Calculated properties

With r2SCAN meta-GGA, we obtain for orthorhombic Zr₂CuAl₅ in No. 55 a volume of 17 Å^3/atom.
Calculations on USi3 in Pm-3m with DFT (PBE) yield a heat of formation of -0.4 eV per atom. As measured, USi3 (Pm-3m) has a formation enthalpy of -31.6 kcal/mol (298 K).
With r2SCAN meta-GGA, we obtain for monoclinic K₂CaZn₂Te₄ in No. 12 a volume of 33 Å^3/atom.
With r2SCAN meta-GGA, we obtain for monoclinic FeIr in No. 8 a Fe-site μ_spin magnitude (incl. SOC) of 3.05 μB.